DFT results

Q: What does DFT (r2SCAN) give for EuBiO2(NO3) in #8?
A: The 6p orbital population per Bi atom (occupied states) is 1.4, the E_F-referenced center of mass of the occupied Bi 6p partial DOS is -5.40 eV, the 2p orbital population per N atom (occupied states) is 1.9, the E_F-referenced center of mass of the occupied N 2p partial DOS is -10.82 eV, the 2p orbital population per O atom (occupied states) is 4.5 and the E_F-referenced center of mass of the occupied O 2p partial DOS is -5.36 eV.